Task: estimate the AFQMC on cohesion (against r2SCAN+rVV10) result for HgAuBr3 (Cm).
Answer: correction by AFQMC to the cohesive energy -0.10 eV per atom

Q: What does AFQMC on cohesion (against r2SCAN+rVV10) give for dicesium tin hexaiodide double perovskite?
A: The correction by AFQMC to the cohesive energy is -0.02 eV per atom.

Q: What does AFQMC on cohesion (against r2SCAN) give for TiGeO4 (Cmmm)?
A: The correction by AFQMC to the cohesive energy is -0.04 eV per atom.